At the r²SCAN level, CaH<sub>8</sub>La<sub>2</sub> [#71] shows a hole effective mass along the a axis of 0.26 mₑ, a hole effective mass along the b axis of 0.78 mₑ and a c-axis hole mass m<sub>h</sub>,c of 0.89 mₑ.
According to r²SCAN+rVV10, C<sub>6</sub>H<sub>8</sub>N<sub>2</sub> [#14] has a phonon contribution to the Helmholtz free energy (T = 50 K) of 226 meV per atom, a phonon contribution to the Helmholtz free energy (T = 100 K) of 225 meV per atom, a phonon contribution to the Helmholtz free energy (T = 200 K) of 220 meV per atom, a phonon contribution to the Helmholtz free energy (T = 298 K) of 211 meV per atom, a phonon contribution to the Helmholtz free energy (T = 600 K) of 169 meV per atom and a phonon contribution to the Helmholtz free energy (T = 1000 K) of 78 meV per atom.